First-principles data

SOGGA gives Cu₂SiSeS₂ (Cc) a conventional cell volume (Z = 4) of 427.4 Å³.
TPSS gives BeCdPb2As4 (I-42m) a conventional cell volume of 433.3 Å³ and a number of formula units Z of 2.
r2SCAN predicts that MgRh3B (P63/mmc) has a conventional cell volume of 132.3 Å³, a number of atoms in the cell of 10 and a volume per atom of 13.23 Å³.
OFR2 predicts that α-MoB2 (P6/mmm) has a conventional cell volume of 26.20 Å³, a number of atoms in the cell of 3 and a volume per atom of 8.734 Å³.
PBEsol predicts that CaZnPH (R-3m) has a conventional cell volume (hexagonal axes) of 386.6 Å³ and a number of atoms in the cell of 24.
HSEsol+SOC gives Mg₂AsP₃ (C2) a conventional cell volume of 259.7 Å³ and a number of formula units Z of 2.
MACE-MPA-0 (machine-learned potential) predicts that RuWO5 (Amm2) has a conventional cell volume (Z = 2) of 190.7 Å³ and a volume per atom of 13.62 Å³.
r²SCAN+U+rVV10 predicts that TlNiBr₃ (Pnma) has a conventional cell volume (Z = 4) of 527.2 Å³ and a volume per atom of 26.36 Å³.
PBEsol gives Ga2AlN3 (C2/c) a conventional cell volume (Z = 4) of 217.2 Å³.
PET-MAD-S 1.6+D3(BJ) (machine-learned potential) gives CdCl2 (R-3m) a conventional cell volume (hexagonal axes, 9 atoms) of 222.1 Å³ and a volume per atom of 24.68 Å³.
r²SCAN+rVV10 gives NaAlSi (P4/nmm) a conventional cell volume of 122.6 Å³ and a number of atoms in the cell of 6.
r²SCAN+D3(BJ)-ATM predicts that alpha-SnO has a conventional cell volume of 69.38 Å³ and a number of atoms in the cell of 4.